Simulation summary

interface of Si with Ge on a (001) Si<sub>0.59375</sub>Ge<sub>0.40625</sub> substrate
functional: HSE06+SOC
conduction-band edge of Ge above that of Si: 0.647 eV
valence-band edge of Si above that of Ge: -0.836 eV
theoretical band gap E<sub>g</sub> of Si: 0.854 eV
theoretical band gap E<sub>g</sub> of Ge: 0.664 eV
measured: the interface of Si with Ge: conduction band offset = 0.222 eV (in size, 298 K, n-Ge on p-Si heterojunction, capacitance-voltage), valence band offset = 0.83 eV (in size, film, Ge pseudomorphically strained on Si, X-ray photoelectron spectroscopy)

interface of Al<sub>0.5</sub>Ga<sub>0.5</sub>As<sub>0.9375</sub>P<sub>0.0625</sub> with GaAs on a (001) GaAs substrate
functional: HSE06+SOC
conduction-band edge of GaAs above that of Al<sub>0.5</sub>Ga<sub>0.5</sub>As<sub>0.9375</sub>P<sub>0.0625</sub>: -0.329 eV
valence-band edge of Al<sub>0.5</sub>Ga<sub>0.5</sub>As<sub>0.9375</sub>P<sub>0.0625</sub> above that of GaAs: -0.317 eV
theoretical band gap E<sub>g</sub> of Al<sub>0.5</sub>Ga<sub>0.5</sub>As<sub>0.9375</sub>P<sub>0.0625</sub>: 1.95 eV
theoretical band gap E<sub>g</sub> of GaAs: 1.30 eV

interface of AlP with MgS on a (110) AlP<sub>0.875</sub>Sb<sub>0.125</sub> substrate
functional: HSE06+SOC
remark: this method failed a lab check: barrier for electrons
conduction-band edge of MgS above that of AlP: 0.504 eV

interface of β-Al<sub>0.5</sub>In<sub>0.25</sub>Ga<sub>1.25</sub>O<sub>3</sub> with β-(Al<sub>x</sub>Ga<sub>1−x</sub>)<sub>2</sub>O<sub>3</sub> (x = 0.25) on a (010) β-Ga<sub>2</sub>O<sub>3</sub> substrate
functional: a dielectric-dependent hybrid+SOC
conduction-band edge of β-Al<sub>0.5</sub>Ga<sub>1.5</sub>O<sub>3</sub> above that of β-Al<sub>0.5</sub>In<sub>0.25</sub>Ga<sub>1.25</sub>O<sub>3</sub>: 0.234 eV
theoretical band gap E<sub>g</sub> of β-Al<sub>0.5</sub>In<sub>0.25</sub>Ga<sub>1.25</sub>O<sub>3</sub>: 5.172 eV
theoretical band gap E<sub>g</sub> of β-Al<sub>0.5</sub>Ga<sub>1.5</sub>O<sub>3</sub>: 5.440 eV

interface of Si<sub>1−x</sub>Sn<sub>x</sub> (x = 0.09375) with Ge on a (001) Ge substrate
functional: HSE06+SOC
conduction-band edge of Ge above that of Si<sub>0.90625</sub>Sn<sub>0.09375</sub>: 0.581 eV
theoretical band gap E<sub>g</sub> of Ge: 0.716 eV

InP/In0.5625Al0.0625Ga0.375As on InP(001)
functional: HSE06+SOC
conduction-band edge of In<sub>0.5625</sub>Al<sub>0.0625</sub>Ga<sub>0.375</sub>As above that of InP: -0.272 eV
valence-band edge of InP above that of In<sub>0.5625</sub>Al<sub>0.0625</sub>Ga<sub>0.375</sub>As: -0.421 eV
theoretical band gap E<sub>g</sub> of InP: 1.384 eV
theoretical band gap E<sub>g</sub> of In<sub>0.5625</sub>Al<sub>0.0625</sub>Ga<sub>0.375</sub>As: 0.691 eV

interface of Zn<sub>x</sub>Cd<sub>1−x</sub>S (x = 0.5625) with MgS on a (001) GaAs substrate
functional: HSE06+SOC
conduction-band edge of MgS above that of Zn<sub>0.5625</sub>Cd<sub>0.4375</sub>S: 0.945 eV
valence-band edge of Zn<sub>0.5625</sub>Cd<sub>0.4375</sub>S above that of MgS: 0.993 eV
theoretical band gap E<sub>g</sub> of Zn<sub>0.5625</sub>Cd<sub>0.4375</sub>S: 2.596 eV
theoretical band gap E<sub>g</sub> of MgS: 4.534 eV

interface of CdTe with Cd<sub>x</sub>Mg<sub>1−x</sub>Te (x = 0.5625) on a (001) CdTe substrate
functional: HSE06+SOC
conduction-band edge of Cd<sub>0.5625</sub>Mg<sub>0.4375</sub>Te above that of CdTe: 0.397 eV
valence-band edge of CdTe above that of Cd<sub>0.5625</sub>Mg<sub>0.4375</sub>Te: 0.277 eV
theoretical band gap E<sub>g</sub> of CdTe: 1.27 eV
theoretical band gap E<sub>g</sub> of Cd<sub>0.5625</sub>Mg<sub>0.4375</sub>Te: 1.94 eV

interface of LaAl<sub>x</sub>Sc<sub>1−x</sub>O<sub>3</sub> (x = 0.25) with PbHfO<sub>3</sub> on a (001) NdScO<sub>3</sub> substrate
functional: a dielectric-dependent hybrid+SOC
remark: this method failed a lab check: barrier for electrons
conduction-band edge of PbHfO<sub>3</sub> above that of LaAl<sub>0.25</sub>Sc<sub>0.75</sub>O<sub>3</sub>: -2.51 eV

Al0.375Ga0.625As0.875P0.125/AlAs on GaAs(110)
functional: HSE06+SOC
conduction-band edge of AlAs above that of Al<sub>0.375</sub>Ga<sub>0.625</sub>As<sub>0.875</sub>P<sub>0.125</sub>: -0.238 eV
valence-band edge of Al<sub>0.375</sub>Ga<sub>0.625</sub>As<sub>0.875</sub>P<sub>0.125</sub> above that of AlAs: 0.317 eV
theoretical band gap E<sub>g</sub> of Al<sub>0.375</sub>Ga<sub>0.625</sub>As<sub>0.875</sub>P<sub>0.125</sub>: 1.890 eV
theoretical band gap E<sub>g</sub> of AlAs: 1.969 eV

interface of BaZr<sub>x</sub>Ge<sub>1−x</sub>O<sub>3</sub> (x = 0.75) with SrZr<sub>x</sub>Sn<sub>1−x</sub>O<sub>3</sub> (x = 0.5) on a (001) SrZr<sub>0.5</sub>Sn<sub>0.5</sub>O<sub>3</sub> substrate
functional: a dielectric-dependent hybrid+SOC
remark: this method failed a lab check: barrier for electrons
conduction-band edge of SrZr<sub>0.5</sub>Sn<sub>0.5</sub>O<sub>3</sub> above that of BaZr<sub>0.75</sub>Ge<sub>0.25</sub>O<sub>3</sub>: 0.840 eV

interface of β-AlGaO<sub>3</sub> with β-(Al<sub>x</sub>Ga<sub>1−x</sub>)<sub>2</sub>O<sub>3</sub> (x = 0.25) on a (−201) β-Al<sub>0.5</sub>Ga<sub>1.5</sub>O<sub>3</sub> substrate
functional: a dielectric-dependent hybrid+SOC
conduction-band edge of β-Al<sub>0.5</sub>Ga<sub>1.5</sub>O<sub>3</sub> above that of β-AlGaO<sub>3</sub>: -0.506 eV
theoretical band gap E<sub>g</sub> of β-AlGaO<sub>3</sub>: 6.225 eV
theoretical band gap E<sub>g</sub> of β-Al<sub>0.5</sub>Ga<sub>1.5</sub>O<sub>3</sub>: 5.554 eV